First-principles data

Within PET-OMat, quasi-harmonic to first order (on a structure that the potential relaxed and DFT didn't), W2ReSi2 (P4/mbm) is found to have an average linear thermal expansion coefficient at 300 K (machine-learning potential) of 4.5 ppm/°C, a mean αL (ML potential, 300–1000 K) of 4.9 ppm/°C, a mean Grüneisen constant at 300 K using a machine-learned force field of 1.23, an axial thermal expansivity along a at T = 300 K using a machine-learned force field of 6.0 ppm/°C, a coefficient of thermal expansion in the b direction at 300 K calculated with a machine learning interatomic potential of 6.0 ppm/°C and a linear thermal expansion coefficient αc at 300 K calculated with a machine learning interatomic potential of 1.4 ppm/°C.
Within a learned potential, quasi-harmonic to first order, on a structure that the potential relaxed and DFT didn't, Cr2O5 (Pmmn) is found to have an average linear thermal expansion coefficient at 300 K (machine-learning potential) of 17.7 ppm/°C, a mean Grüneisen constant at 300 K using a machine-learned force field of 0.58, an αV KT (300 K, ML potential) of 1.27 MPa/K, an axial thermal expansivity along a at T = 300 K using a machine-learned force field of -3.6 ppm/°C, a coefficient of thermal expansion in the b direction at 300 K calculated with a machine learning interatomic potential of 1.1 ppm/°C and a linear thermal expansion coefficient αc at 300 K calculated with a machine learning interatomic potential of 55.6 ppm/°C.